DFT results

With DFT (r2SCAN), we obtain for TaP₃ (space group Imm2) a real relative permittivity (n² − k²) at 633 nm of 15 and an imaginary part of the dielectric function at 633 nm of 11.
Calculations on CaCuO₂ (space group Cmcm) with r2SCAN+U yield a density of 4.67 g/cc and an energy relative to the most stable decomposition products of 19 meV/atom.
With DFT (PBEsol), we obtain for Co₃NiMn₄ (space group Im-3m) (remark: without LO-TO splitting) a highest-frequency Γ mode without LO–TO splitting of 314 cm^-1.
With HISS, we obtain for Ba2SrB2O6 (space group R-3m) a calculated VBM–CBM gap of 6.02 eV.
With PET-OMat-S (machine-learned potential), we obtain for ordered Hf₀.₅Zr₀.₂₅Ti₀.₂₅Se₂ (space group C2/m) (remark: doubtful: it includes the strain energy of another functional's geometry) a heat of formation of -1.27 eV atom⁻¹.
With DFT (r2SCAN), we obtain for K₃LuSi₂O₇ (space group P6₃/mmc) a hole effective mass in the ab plane of 1.8 m₀.
With DFT (r2SCAN), we obtain for a neutral Pt vacancy in SrPt4P6 (space group C2/c) (site 4a at 0 0 0, Pt-rich) an unrelaxed formation energy E_f of 3.86 eV and a total magnetic moment change ΔM of 0.0 Bohr magnetons.
Calculations on a (01-12) slab of Ba₃AgUS₆ (space group R-3c) (outermost layer a half-occupied layer of BaAg, subsurface S) with r2SCAN+rVV10 yield a calculated forbidden gap width at the crystal surface of 1.31 eV.